Calculated properties

r2SCAN, harmonic run on orthorhombic Y3PdO (#63) finished: upper bound over lower bound of the lowest forbidden phonon frequency range (DFT-r2SCAN, 1 if there is none) = 1, zero-point vibrational energy (ZPVE) from the r2SCAN meta-GGA = 28.3 meV per atom, S_vib(298 K, r2SCAN) = 181.0 J/(mol K)
r2SCAN, harmonic run on tetragonal Ag4Zn3 (#139) finished: upper bound over lower bound of the lowest forbidden phonon frequency range (DFT-r2SCAN, 1 if there is none) = 1, zero-point vibrational energy (ZPVE) from the r2SCAN meta-GGA = 20.8 meV per atom, S_vib(298 K, r2SCAN) = 297.5 J/(mol K)
r2SCAN, harmonic run on Y5GaS4 (I4/m), element: Y finished: upper bound over lower bound of the lowest forbidden phonon frequency range (DFT-r2SCAN, 1 if there is none) = 1.09, zero-point vibrational energy (ZPVE) from the r2SCAN meta-GGA = 34.6 meV per atom, S_vib(298 K, r2SCAN) = 306 J/(mol K), average vibrational frequency of Y (r2SCAN) = 139 cm-1, r²SCAN average force constant of yttrium = 114 N/m, one-dimensional root-mean-square displacement of yttrium at 0 K from r2SCAN = 0.0391 angstrom
r2SCAN, harmonic run on orthorhombic In5P3Te3 (#25) finished: upper bound over lower bound of the lowest forbidden phonon frequency range (DFT-r2SCAN, 1 if there is none) = 1.49, zero-point vibrational energy (ZPVE) from the r2SCAN meta-GGA = 29.1 meV per atom, S_vib(298 K, r2SCAN) = 428 J/(mol K)
r2SCAN, harmonic run on tetragonal W3Si4 (#139) finished: upper bound over lower bound of the lowest forbidden phonon frequency range (DFT-r2SCAN, 1 if there is none) = 1.23, zero-point vibrational energy (ZPVE) from the r2SCAN meta-GGA = 49.0 meV per atom, S_vib(298 K, r2SCAN) = 160.3 J/(mol K)
r2SCAN, harmonic run on HoGa2 (P6/mmm), element: Ga finished: upper bound over lower bound of the lowest forbidden phonon frequency range (DFT-r2SCAN, 1 if there is none) = 1, zero-point vibrational energy (ZPVE) from the r2SCAN meta-GGA = 25.6 meV per atom, S_vib(298 K, r2SCAN) = 118.2 J/(mol K), average vibrational frequency of Ga (r2SCAN) = 161 cm-1, r²SCAN average force constant of gallium = 134 N/m, one-dimensional root-mean-square displacement of gallium at 0 K from r2SCAN = 0.0458 angstrom
r2SCAN, harmonic run on monoclinic Ca2Ti3O8 (#12), element: Ti finished: upper bound over lower bound of the lowest forbidden phonon frequency range (DFT-r2SCAN, 1 if there is none) = 1, zero-point vibrational energy (ZPVE) from the r2SCAN meta-GGA = 69.1 meV per atom, S_vib(298 K, r2SCAN) = 230 J/(mol K), average vibrational frequency of Ti (r2SCAN) = 292 cm-1, r²SCAN average force constant of titanium = 339 N/m
r2SCAN+rVV10, harmonic run on α-MgAgSb finished: upper bound over lower bound of the lowest forbidden phonon frequency range (DFT-r2SCAN, 1 if there is none) = 1.11, zero-point vibrational energy (ZPVE) from the r2SCAN meta-GGA = 23.3 meV per atom, S_vib(298 K, r2SCAN) = 123.9 J/(mol K)
r2SCAN, harmonic run on tetragonal PtS (#84) finished: upper bound over lower bound of the lowest forbidden phonon frequency range (DFT-r2SCAN, 1 if there is none) = 1.93, zero-point vibrational energy (ZPVE) from the r2SCAN meta-GGA = 45.3 meV per atom, S_vib(298 K, r2SCAN) = 55.0 J/(mol K); vs observed: PtS (P42/mmc): standard entropy 55.1 J/(mol K) (298 K)
r2SCAN, harmonic run on monoclinic Zn2TiON2 (#4) finished: upper bound over lower bound of the lowest forbidden phonon frequency range (DFT-r2SCAN, 1 if there is none) = 1.04, zero-point vibrational energy (ZPVE) from the r2SCAN meta-GGA = 67.8 meV per atom, S_vib(298 K, r2SCAN) = 117.6 J/(mol K)
r2SCAN, harmonic run on orthorhombic ZrO2 (#29) finished: upper bound over lower bound of the lowest forbidden phonon frequency range (DFT-r2SCAN, 1 if there is none) = 1, zero-point vibrational energy (ZPVE) from the r2SCAN meta-GGA = 69.3 meV per atom, S_vib(298 K, r2SCAN) = 51.3 J/(mol K); vs observed: ZrO2 (phase not stated): standard entropy 50.4 J/(mol K) (298 K)
r2SCAN, harmonic run on WSi (P4/nmm) finished: upper bound over lower bound of the lowest forbidden phonon frequency range (DFT-r2SCAN, 1 if there is none) = 1.3, zero-point vibrational energy (ZPVE) from the r2SCAN meta-GGA = 46.3 meV per atom, S_vib(298 K, r2SCAN) = 48.8 J/(mol K)
r2SCAN, harmonic run on Nd2Zr3O9 (P-1) finished: upper bound over lower bound of the lowest forbidden phonon frequency range (DFT-r2SCAN, 1 if there is none) = 1, zero-point vibrational energy (ZPVE) from the r2SCAN meta-GGA = 62.2 meV per atom, S_vib(298 K, r2SCAN) = 286 J/(mol K)
r2SCAN, harmonic run on cubic BiGa26N27 (#225) finished: upper bound over lower bound of the lowest forbidden phonon frequency range (DFT-r2SCAN, 1 if there is none) = 1.04, zero-point vibrational energy (ZPVE) from the r2SCAN meta-GGA = 59.5 meV per atom, S_vib(298 K, r2SCAN) = 1118 J/(mol K)
r2SCAN, harmonic run on rhombohedral Ta6V7 (#166) finished: upper bound over lower bound of the lowest forbidden phonon frequency range (DFT-r2SCAN, 1 if there is none) = 1, zero-point vibrational energy (ZPVE) from the r2SCAN meta-GGA = 34.2 meV per atom, S_vib(298 K, r2SCAN) = 407 J/(mol K)
r2SCAN, harmonic run on rhombohedral Mo2O3 (#167) finished: upper bound over lower bound of the lowest forbidden phonon frequency range (DFT-r2SCAN, 1 if there is none) = 1.15, zero-point vibrational energy (ZPVE) from the r2SCAN meta-GGA = 75.6 meV per atom, S_vib(298 K, r2SCAN) = 73.5 J/(mol K)
r2SCAN, harmonic run on Th3Pd2Si4 (C2/m) finished: upper bound over lower bound of the lowest forbidden phonon frequency range (DFT-r2SCAN, 1 if there is none) = 1.09, zero-point vibrational energy (ZPVE) from the r2SCAN meta-GGA = 33.6 meV per atom, S_vib(298 K, r2SCAN) = 305.1 J/(mol K)
r2SCAN, harmonic run on orthorhombic TiMo2N4 (#58) finished: upper bound over lower bound of the lowest forbidden phonon frequency range (DFT-r2SCAN, 1 if there is none) = 1.17, zero-point vibrational energy (ZPVE) from the r2SCAN meta-GGA = 84.2 meV per atom, S_vib(298 K, r2SCAN) = 91.7 J/(mol K)
r2SCAN+rVV10, harmonic run on La2CoGaO6 (Pmma) finished: upper bound over lower bound of the lowest forbidden phonon frequency range (DFT-r2SCAN, 1 if there is none) = 1, zero-point vibrational energy (ZPVE) from the r2SCAN meta-GGA = 61.9 meV per atom, S_vib(298 K, r2SCAN) = 205 J/(mol K)
r2SCAN, harmonic run on orthorhombic Sc7GeS5 (#63) finished: upper bound over lower bound of the lowest forbidden phonon frequency range (DFT-r2SCAN, 1 if there is none) = 1.09, zero-point vibrational energy (ZPVE) from the r2SCAN meta-GGA = 40.8 meV per atom, S_vib(298 K, r2SCAN) = 352 J/(mol K)
r2SCAN, harmonic run on monoclinic Ca2BiF (#14) finished: upper bound over lower bound of the lowest forbidden phonon frequency range (DFT-r2SCAN, 1 if there is none) = 1, zero-point vibrational energy (ZPVE) from the r2SCAN meta-GGA = 31.2 meV per atom, S_vib(298 K, r2SCAN) = 144.4 J/(mol K)
r2SCAN, harmonic run on hexagonal SrAu4Zn6 (#187) finished: upper bound over lower bound of the lowest forbidden phonon frequency range (DFT-r2SCAN, 1 if there is none) = 1, zero-point vibrational energy (ZPVE) from the r2SCAN meta-GGA = 20.4 meV per atom, S_vib(298 K, r2SCAN) = 484 J/(mol K)
r2SCAN, harmonic run on hexagonal Zr5NiSb3 (#193) finished: upper bound over lower bound of the lowest forbidden phonon frequency range (DFT-r2SCAN, 1 if there is none) = 1, zero-point vibrational energy (ZPVE) from the r2SCAN meta-GGA = 27.7 meV per atom, S_vib(298 K, r2SCAN) = 315.9 J/(mol K)
r2SCAN, harmonic run on tetragonal LiCu2Ga4 (#123) finished: upper bound over lower bound of the lowest forbidden phonon frequency range (DFT-r2SCAN, 1 if there is none) = 1.59, zero-point vibrational energy (ZPVE) from the r2SCAN meta-GGA = 31.7 meV per atom, S_vib(298 K, r2SCAN) = 242.2 J/(mol K)